Calculations on K$_{2}$P$_{2}$O$_{5}$F$_{2}$ (space group C2/c) with r2SCAN shifted to the HSE06 gap yield a refractive index at 589 nm (at 36° from a) of 1.47, a refractive index at 589 nm (along b) of 1.47 and a refractive index at 589 nm (at 34° from c) of 1.51.

Calculations on Na2BeSiSe4 (space group I-4) with r2SCAN + SOC yield a valence spin splitting of 7 meV, a valence spin splitting coefficient α of 0.18 eV Å and a conduction spin splitting of 0.00 meV.

With r2SCAN+rVV10, we obtain for C$_{15}$H$_{20}$N$_{4}$ (space group C2/m) a hole mass (at 2° from the normal to the bc plane) of 3.0 m_e, a hole mass (at 2° from c) of 18 m_e and a hole mass (along b) of 27 m_e.

With r2SCAN+rVV10, we obtain for PdSeS (space group P212121) a hole mass (along c) of 0.29 m_e, a hole mass (along b) of 1.6 m_e and a hole mass (along a) of 2.4 m_e.